Crystal	Space group	System	Functional	Remark	Result
Ca2BiO2(AsO4)	Cmc21	O vacancy, site 8b at 0.15 0.5 0.75, in the growth that favours it most	r2SCAN with HSE06 band edges	further charges may be stable	energy of formation for net charge +2 with the electron chemical potential at the VBM -2.64 eV; energy of formation for net charge +1 with the electron chemical potential at the VBM -0.23 eV; energy of formation for net charge 0 with the electron chemical potential at the VBM 2.11 eV
monoclinic PbCo$_{2}$(HPO$_{3}$)$_{3}$	Cm	-	r2SCAN+U	-	highest spin moment in any atom-centred sphere 2.64 μB
a-As$_{43}$Se$_{57}$ (at.%)	-	-	r2SCAN meta-GGA	a learned potential made the glass	zero-frequency dielectric constant 12.403
MgCd3Ga5	Fmm2	-	r2SCAN meta-GGA	-	a 4.249 Å; b lattice parameter 12.97 Å; cell parameter along the c axis 12.73 Å; volumetric mass density 6.726 g/cc; average distance from each atom to its closest neighbor 2.944 Å; d$_{min}$(Mg–first shell) 2.967 Å
tetragonal EuAgTeF	P4/nmm	-	HSE06 hybrid DFT	-	frequency of the lowest Γ-point optical mode (negative values denote imaginary frequencies) 49.34 1/cm
CaHPO4·2H2O	Cc	-	r2SCAN+rVV10	-	mean on-site interatomic force constant (IFC) for Ca 138 N/m; mean on-site interatomic force constant (IFC) for H 253 N/m; mean on-site interatomic force constant (IFC) for P 1040 N/m; mean on-site interatomic force constant (IFC) for O 430 N/m
trigonal In$_{4}$Al$_{2}$As$_{3}$Sb$_{3}$	P3m1	-	GGA-PBEsol	-	modulus of rigidity (Hill average) 24.51 GPa; VRH Young's modulus 63.36 GPa; C$_{11}$ 84.79 GPa; C$_{12}$ 35.88 GPa; C$_{13}$ 28.14 GPa; C$_{33}$ 104.2 GPa
InAlMoO6	P42nm	-	r2SCAN meta-GGA	-	effective mass of conduction electrons within the a–b plane 1.9 mₑ; electron effective mass along the c axis 0.74 mₑ
monoclinic HfO2	P21/c	Ca on Hf's site next to S on O's site	r2SCAN meta-GGA	the host may rearrange around Ca_Hf–S_O(+6); Ca_Hf–S_O(+6) may not be converged; Ca_Hf–S_O(+4) may not be converged	(+6/+4) transition level above the valence band -0.40 eV
tetragonal LaNi$_{2}$SnSb	P4/nmm	-	r2SCAN meta-GGA	-	electric field gradient V$_{zz}$ at La 1.09 ×10²¹ V/m²; EFG asymmetry parameter η at the La site 0.00; abs(C$_{Q}$) for La 5.43 MHz; highest pure quadrupole resonance frequency of lanthanum 1.16 MHz; electric field gradient V$_{zz}$ at Sn 1.42 ×10²¹ V/m²; EFG asymmetry parameter η at the Sn site 0.00
monoclinic CsKTl$_{2}$Br$_{4}$	P2/m	-	r2SCAN+rVV10	-	effective electron mass at 4° to the c direction 0.40 mₑ; electron m* (∥ b) 0.42 mₑ; conduction-band effective mass 4° off the bc-plane normal 0.72 mₑ
monoclinic Li$_{3}$TbEr$_{2}$Se$_{6}$	C2/m	-	r2SCAN meta-GGA	-	atomic volume 22.9 Å³/atom
ZnN2	P6/mmm	-	GGA-PBEsol	doubtful	calculated E$_{gap}$ 0.00 eV
cubic Ba$_{2}$PaIrS$_{6}$	Fm-3m	-	r2SCAN meta-GGA	-	splitting of the top two valence bands 0.00 eV
a-O$_{63.64}$Zr$_{18.18}$Al$_{18.18}$	-	point defect Ag$_{Al}$, averaged over sites	HSE06 hybrid DFT	this method missed its lab check; a learned potential made the glass	-1 → -2 charge transition level above the valence band top, atoms fixed in the relaxed structure of charge state -1 3.76 eV; vertical trap depth below the conduction band edge for q = -1 → -2 1.51 eV; -2 → -1 charge transition level above the valence band top, atoms fixed in the relaxed structure of charge state -2 0.96 eV; vertical trap depth below the conduction band edge for q = -2 → -1 4.32 eV
monoclinic Sc$_{5}$GeO$_{5}$	C2/m	-	r2SCAN meta-GGA	-	average QTAIM charge of Sc 1.82 e; average QTAIM charge of Ge -1.94 e; average QTAIM charge of O -1.43 e
tetragonal ScZrZn	I4mm	-	r2SCAN meta-GGA	-	3d orbital population per Sc atom (occupied states) 1.9; normalized first moment of the occupied Sc 3d projected density of states about E$_{F}$ -1.05 eV; 4d orbital population per Zr atom (occupied states) 3.4; normalized first moment of the occupied Zr 4d projected density of states about E$_{F}$ -1.15 eV; 3d orbital population per Zn atom (occupied states) 9.9; normalized first moment of the occupied Zn 3d projected density of states about E$_{F}$ -7.19 eV
orthorhombic Mn$_{2}$GaB$_{2}$	Cmmm	-	r2SCAN meta-GGA	metallic, and in good metals electrons carry most of the heat	B/G 1.29; speed of sound (longitudinal) 6.43 km s⁻¹; transverse sound velocity 3.97 km s⁻¹; average sound velocity 4.38 km s⁻¹; T$_{D}$ 606 K; amorphous limit of the lattice thermal conductivity 1.7 W/m-K
monoclinic MoCrP$_{4}$	Cm	-	r2SCAN meta-GGA	-	magnetization M 0.00 Bohr magnetons per atom
hexagonal Mg$_{2}$Ni$_{3}$Al	P6$_{3}$/mmc	-	r2SCAN meta-GGA	-	ρλ figure of merit along the worst transport axis 18.4 ×10⁻¹⁶ Ω m²
orthorhombic Mg$_{2}$ZnCd$_{2}$O$_{5}$	Imm2	-	GGA-PBEsol	-	formation energy per atom -1.74 eV/atom
tetragonal Nb$_{4}$Co$_{3}$Ir	I4/mmm	-	HSE06 hybrid DFT	-	atomic volume 14.3 Å³/atom
orthorhombic MoFe$_{2}$B$_{4}$	Immm	(001) facet, d$_{slab}$ = 6.3 Å	GGA-PBEsol	-	WF 4.65 eV
monoclinic Zn$_{3}$O(SO$_{4}$)$_{2}$	P2$_{1}$/m	-	r2SCAN meta-GGA	-	strongest IR peak position 1198 1/cm; integrated intensity of the strongest infrared absorption band 1351 km/mol; total integrated IR intensity 8903 km/mol; maximum polar-mode LO frequency ω$_{LO}$ 1301 1/cm